a-Zr₀.₈Al₀.₂O₁.₉/4H-SiC gate stack; r2SCAN with hybrid band edges (remark: a learned potential made the glass); hole barrier: 2.126 eV
film of Fe₃Mo on a-Al₂O₃; r2SCAN with HSE06 band edges (remark: a learned potential made the glass; doubtful); hole barrier: 4.116 eV
film of largely disordered SrTa on a-HfO₂, with 2 interfacial O atoms per nm²; r2SCAN with HSE06 band edges (remark: a learned potential made the glass; doubtful); hole barrier: 4.579 eV
YAg on CdZnTe2(001); r2SCAN with HSE06 band edges (remark: this method failed its lab check); hole barrier: 0.94 eV
Pnma Ni2Si(101) on R-3m Bi2Se3(0001); r2SCAN+rVV10 with HSE06 band edges (remark: this method failed a lab check: a barrier's change between two metals on one substrate); hole barrier: 0.88 eV
film of Mn₃In on a-SiO₂; r2SCAN with HSE06 band edges (remark: a learned potential made the glass; doubtful); hole barrier: 4.95 eV
Ca(110) on a Bi₂SiO₅(110) substrate; r2SCAN+rVV10 with HSE06 band edges (remark: this method failed a lab check: a barrier's change between two metals on one substrate); hole barrier: 3.44 eV
a-Ta₀.₇Hf₀.₃O₂.₃₅/4H-SiC gate stack; r2SCAN with hybrid band edges (remark: a learned potential made the glass); hole barrier: 2.095 eV
a-La₀.₇Sr₀.₃O₁.₃₅/GaN gate stack; r2SCAN with hybrid band edges (remark: a learned potential made the glass); hole barrier: 0.038 eV
crystalline Ta3HfN4 on amorphous Al2O3 with 4.5 O/nm² between them; r2SCAN with HSE06 band edges (remark: a learned potential made the glass; doubtful); hole barrier: 3.656 eV
film of HfSi on a-Al₂O₃; r2SCAN with HSE06 band edges (remark: a learned potential made the glass; doubtful); hole barrier: 4.66 eV